First-principles data

r2SCAN+rVV10 run on CuPI5 [Pnnm] finished: net magnetization = 0.0 μB per atom
r²SCAN run on Mg2VO3 [Immm], +2% uniaxial strain along [010] finished: net magnetization = 0.0 μB per atom
HSE06+D3 run on RbKLiAlAs2 [Pbcm] finished: net magnetization = 0.0 μB per atom
r²SCAN run on Mg16Hf7TaO32 [C2/m] (remark: the magnetic order is undecided) finished: net magnetization = 0.0 μB per atom
r²SCAN run on FeCo5Ga2 [I4/mmm] finished: net magnetization = 1.3 μB per atom
r2SCAN+rVV10 run on TlAg2Np3S8 [R3m] finished: net magnetization = 0.7 μB per atom
r²SCAN run on Ti2NbSb2 [Cmc21] finished: net magnetization = 0.0 μB per atom
r²SCAN run on FePt2 [I4/mmm] finished: net magnetization = 1.3 μB per atom